## Cs2NaYBr6 (P2_1/c)
r2SCAN+U, at the ground state's structure results
estimated depth of Ce³⁺'s 5d level below the conduction band: 1.15 eV

## LiGdCl4 (I4_1/a)
PBEsol, at the ground state's structure results
estimated depth of Ce³⁺'s 5d level below the conduction band: 1.26 eV

## Cs2NaGdH2F4 (P-3m1)
r2SCAN+U, at the ground state's structure results
estimated depth of Ce³⁺'s 5d level below the conduction band: 0.87 eV